Simulation summary

[DFT-r2SCAN] trigonal Rb₂PtC₂ (P3̄m1), T/K = 600: lattice thermal conductivity along the a axis within a single 100 nm grain = 0.58 W/(m K), phonon thermal conductivity in the b direction inside one 100 nm grain = 0.58 W/(m K), grain-interior phonon thermal conductivity parallel to c at 100 nm grain size = 6.8 W/(m K)
[r2SCAN+rVV10] CdGaSbS (R3m), at 300 K: lattice thermal conductivity along the a axis within a single 100 nm grain = 5.9 W/(m K), phonon thermal conductivity in the b direction inside one 100 nm grain = 5.9 W/(m K), grain-interior phonon thermal conductivity parallel to c at 100 nm grain size = 4.2 W/(m K)
[DFT-r2SCAN] trigonal Sr₃P₆O₆N₈ (P3̄), T/K = 300: lattice thermal conductivity along the a axis within a single 100 nm grain = 3.1 W/(m K), phonon thermal conductivity in the b direction inside one 100 nm grain = 3.1 W/(m K), grain-interior phonon thermal conductivity parallel to c at 100 nm grain size = 1.5 W/(m K)
[DFT-r2SCAN] orthorhombic sodium monophosphide (P2₁2₁2₁), T/K = 300: lattice thermal conductivity along the a axis within a single 100 nm grain = 1.2 W/(m K), phonon thermal conductivity in the b direction inside one 100 nm grain = 0.77 W/(m K), grain-interior phonon thermal conductivity parallel to c at 100 nm grain size = 0.80 W/(m K)